Fe2UO6 (No. 136), transition: Néel by r²SCAN+U fit to orders, mean field -> mean-field Néel temperature T_N from energy mapping 444 K
RbPdCrF6 (Pmmm) by r²SCAN+U fit to orders -> mean-field Néel temperature T_N from energy mapping 644 K